{"formula": "C₃H₅F₆FeN₄O₃P", "sg": "P-1", "xc": "r²SCAN+rVV10", "conventional cell volume [Å³]": 529.0, "number of atoms in the cell": 46, "volume per atom [Å³]": 11.50}
{"formula": "MgCdSe₂", "sg": "P3m1", "xc": "revPBE", "unit cell volume [Å³]": 116.0, "number of formula units Z": 1, "volume per atom [Å³]": 28.99}
{"formula": "TiNiCu", "sg": "I4mm", "xc": "DFT (LDA)", "conventional cell volume (Z = 2) [Å³]": 72.43}
{"formula": "MoSTe", "sg": "P6₃mc", "xc": "PET-OMat-S+D3(BJ) (machine-learned potential)", "unit cell volume [Å³]": 121.8, "number of formula units Z": 2}
{"formula": "MnSn₃O₈", "sg": "Cmmm", "xc": "r²SCAN+rVV10", "unit cell volume [Å³]": 812.2, "number of atoms in the cell": 72}
{"formula": "Sr2TiRuO6", "sg": "I4/m", "xc": "SevenNet-0 (machine-learned potential)", "unit cell volume (Z = 2) [Å³]": 247.3, "volume per atom [Å³]": 12.36}
{"formula": "CsSrFe3O6", "sg": "Pca21", "xc": "r²SCAN+U", "unit cell volume (44 atoms) [Å³]": 796.0, "volume per atom [Å³]": 18.09}
{"formula": "Bi₂FePdO₆", "sg": "P1", "xc": "r²SCAN+U+rVV10", "conventional cell volume (Z = 8) [Å³]": 1016}
{"formula": "AlN", "sg": "F-43m", "xc": "DFT-r2SCAN", "unit cell volume (8 atoms) [Å³]": 83.28}
{"formula": "Cu2ZnGeTe4", "sg": "I-4", "xc": "r²SCAN+rVV10", "unit-cell volume [Å³]": 428.0, "number of formula units Z": 2, "volume per atom [Å³]": 26.75}
{"formula": "CdPb₂Cl₆", "sg": "P-31m", "xc": "DFT (LDA)", "unit cell volume [Å³]": 239.4, "number of atoms in the cell": 9}
{"formula": "Fe₆CoAl", "sg": "P4/mmm", "xc": "DFT-r2SCAN", "conventional cell volume (8 atoms) [Å³]": 94.08}
{"formula": "Ba5Hf4O13", "sg": "I4/mmm", "xc": "DFT-PBEsol", "volume of the unit cell (44 atoms) [Å³]": 655.8}
{"formula": "K2NiF4-type Ba₂ZrO₄", "xc": "WC", "unit cell volume [Å³]": 233.4, "number of formula units Z": 2}
{"formula": "Ba2CaBi2", "sg": "P-3m1", "xc": "DFT-r2SCAN", "unit cell volume (5 atoms) [Å³]": 216.8, "volume per atom [Å³]": 43.36}
{"formula": "RbLu₂F₇", "sg": "Cccm", "xc": "DFT-r2SCAN", "volume of the unit cell (40 atoms) [Å³]": 659.2}